First-principles data

| crystal | space group | functional | volume of the conventional unit cell (6 atoms) [Å³] |
|---|---|---|---|
| MnBr$_2$ | Pnnm | r2SCAN+U+rVV10 | 158.5 |